| compound | symmetry | system | theory | median energy of the optical transitions [eV] |
|---|---|---|---|---|
| ordered Sn0.5Ge0.5Se2 | I-4, tetragonal | superlattice period 3 + 3 | r2SCAN | 4.963 |